First-principles data

We ran r²SCAN+U on Eu3Pt7B2 [No. 166] and found that its Curie temperature is 77 K, its MFA critical temperature Tc is 99 K, its paramagnetic Curie temperature θp is 99 K and its bandwidth of spin-wave excitations is 13 meV.
When Eu2GeOsO8 [No. 5] is calculated with r2SCAN, the density is 7.58 g/cm³.